| Compound | Space group | System | Theory | Remark | Result | experiment |
|---|---|---|---|---|---|---|
| Nb3S6Sr | P6_3/mcm | - | r²SCAN | - | K_0 66 GPa | - |
| Ba2H4Pd | Pnma | - | r²SCAN | - | K_0 41 GPa | - |
| GaAs/a-Si0.7Ca0.3O1.7 interface | - | - | r2SCAN with hybrid band edges | a learned potential made the glass; this method failed its lab check | conduction-edge offset (barrier for electrons) 2.799 eV; valence-edge offset (barrier for holes) 4.192 eV | - |
| F6InMo | R-3 | - | r2SCAN+U | - | K/μ 1.12; longitudinal speed of sound 3.36 km/s; shear wave velocity 2.14 km/s; mean sound speed 2.35 km/s; T_Debye 288 K; minimum phonon thermal conductivity 0.72 W/m·K | - |
| Se4Sn3 | R-3m | - | r2SCAN+rVV10 | - | area-normalized exfoliation energy 20.7 meV/Å^2; energy cost per atom of exfoliating a layer 42 meV per atom; exfoliation energy from a more stable stacking 21.2 meV/Å^2; monolayer density of states at the Fermi level 0.41 per eV per atom; monolayer work function 5.24 eV | - |
| AlO3V | R-3 | - | r²SCAN | the magnetic order is undecided | highest magnetic moment on any atom 1.46 μ_B; μ_0M 0.00 T | - |
| Ag7Zn2 | P-62m | - | r²SCAN | - | K_0 103 GPa | - |
| Br6CaCsTm | P312 | - | r2SCAN+rVV10 | - | absolute value of eQV_zz/h at the calcium nucleus 0.145 MHz; highest-frequency Ca NQR line 0.031 MHz; main component V_zz of the EFG tensor at Br -7.34 ×10²¹ V/m²; η of the EFG at Br 0.99; absolute value of eQV_zz/h at the bromine nucleus 54.8 MHz; highest-frequency Br NQR line 31.6 MHz | - |
| Br4HgTi2 | C2/m | - | PBEsol+DMFT | - | largest persistent d-electron local moment in the paramagnet 0.267 μ_B; max. instantaneous d moment 1.611 μ_B | - |
| rubidium cadmium chloride | Pnma | substitutional Li impurity at the Cd site | r2SCAN+rVV10 with HSE06 band edges | - | PL FWHM (300 K, electron capture, initial charge 0) 0.75 eV | - |
| Y2CoPt3Ga4 | P-4m2 | - | r²SCAN | - | per-atom electron population of the occupied Y(4d) states 1.9; occupied Y 4d band center relative to the Fermi level -2.71 eV; per-atom electron population of the occupied Co(3d) states 7.8; occupied Co 3d band center relative to the Fermi level -1.73 eV; per-atom electron population of the occupied Pt(5d) states 9.0; occupied Pt 5d band center relative to the Fermi level -3.83 eV | - |
| La3Sn4 | Cmcm | - | r²SCAN | - | calculated VBM–CBM gap 0.0 eV | - |
| glassy Ge–Pb–O (28.1 at.% Ge, 7.9 at.% Pb and 64 at.% O) | - | - | r2SCAN+rVV10 | a learned potential made the glass; this method failed its lab check; its conductivities tend to be low | k_AF (T = 600 K) 0.506 W/m·K | - |
| LaRuOsSi2 | I-4m2 | - | r²SCAN | - | K_0 133 GPa | - |
| samarium oxide | Ia-3 | no spin | HSE06 | - | crystallographic density D_x 7.11 g/cm³ | Sm2O3 (cubic, Ia-3): density = 7.255 g/cm³ |
| SrPd2Al | Pmmn | - | r²SCAN | - | elastic constant C11 132 GPa; elastic constant C12 41.0 GPa; elastic constant C13 36.2 GPa; elastic constant C22 91.7 GPa; elastic constant C23 44.5 GPa; elastic constant C33 83.4 GPa | - |
| Ca2VIr3 | P63/mmc | neutral Ca vacancy, 36-atom cell, from the pure elements | r²SCAN | - | defect formation enthalpy ΔH_f 2.7 eV | - |
| Br2Cl4K2Os | C2/m | - | r2SCAN+rVV10 shifted to the HSE06 gap | - | calculated absorption onset relative to the band gap 0.09 eV; direct absorption onset at α = 10 μm⁻¹ 1.68 eV; direct absorption coefficient at 589 nm 1.5 per μm; ideal solar conversion efficiency of a 0.5 micron thick PV cell without phonon-assisted absorption 22.7 % | - |
| BaZn2Si2O7 | Cmcm | K on Ba's site | r2SCAN with HSE06 band edges | further charges may be stable | ZPL (e⁻ capture at q = 0) 4.07 eV; lattice reorganization energy λ (e⁻ capture, initial q = 0) 1.28 eV; average vibrational quantum for electron capture by a centre of charge 0 72 meV; S (Huang–Rhys, lower bound) for e⁻ capture at q = 0 17.8; classical CC-diagram barrier to nonradiative electron trapping by a defect of charge 0 1.52 eV; luminescence band maximum for radiative capture of an electron by the defect with charge 0 2.79 eV | - |
| BaLaLiTe3 | Cmcm | - | r2SCAN+rVV10 | - | CBM effective mass 0.51 m_e | - |
| Tm10In3Bi3 | P-62m | - | r2SCAN+rVV10 | - | interfacial adhesion work W_adh with Al(001) at the r²SCAN+rVV10 level 1.93 J/m2; excess energy per unit area of the interface with aluminum (001) at the r²SCAN+rVV10 level 0.50 J/m2; r2SCAN+rVV10 wetting ratio with Al(001) 0.788 | - |
| CdMg2S3 | Fdd2 | Mg monovacancy, site 8a at 0 0 0 | r2SCAN with HSE06 band edges | further charges may be stable | ZPL (e⁻ capture at q = -1) 1.55 eV; lattice reorganization energy λ (e⁻ capture, initial q = -1) 0.61 eV; average vibrational quantum for electron capture by a centre of charge -1 30 meV; S (Huang–Rhys, lower bound) for e⁻ capture at q = -1 20.0; classical CC-diagram barrier to nonradiative electron trapping by a defect of charge -1 0.37 eV; luminescence band maximum for radiative capture of an electron by the defect with charge -1 0.95 eV | - |
| Mg4VO5 | R-3m | - | r²SCAN | - | calculated VBM–CBM gap 2.0 eV | - |
| Bi(SO4)F | Pnma | - | r²SCAN | - | per-atom electron population of the occupied Bi(6s) states 1.9; occupied Bi 6s band center relative to the valence band maximum -7.65 eV; per-atom electron population of the occupied Bi(6p) states 1.1; occupied Bi 6p band center relative to the valence band maximum -5.16 eV; per-atom electron population of the occupied S(3p) states 1.2; occupied S 3p band center relative to the valence band maximum -6.23 eV | - |